compound	symmetry	functional	remark	magnetic moment [μB/formula unit]
CrPt5	P4/mmm	r2SCAN	another spin order may be lower	2.36
TiNi15Sb4	P4/mmm	r2SCAN	-	0.8
RuSbBr6	P-31m	LDA	doubtful: the smearing may have much effect on the result	0.40
NaNiUSe3	Cmcm	r2SCAN	-	1.00
Ba2YInTe5	Cmc2_1	r2SCAN+rVV10	-	0.00
cubic perovskite BaRuO3	Pm-3m	PBEsol	doubtful	1.68
ReFeSi	Ama2	r2SCAN	the magnetic order is undecided	1.30
MgNi3B	Pm-3m	r2SCAN	the magnetic order is undecided	0.55
Sr2CaMgSi2	Pccm	r2SCAN	-	0.00
TiCuAl4	I4/mmm	PBEsol	-	0.00
HgCd3O4	I-42m	r2SCANh	-	0.00
Mg2CuSi	P6_3/mmc	optB88-vdW	-	0.00
Ba5Ti4MoO15	Cmmm	r2SCAN+U	-	0.00
Cu2GeSe3	Cc	PBE	-	0.00
CoNiPt2	P-6m2	PBEsol	another spin order may be lower	3.29
pyrite-type MnTe2	-	OFR2	-	3.2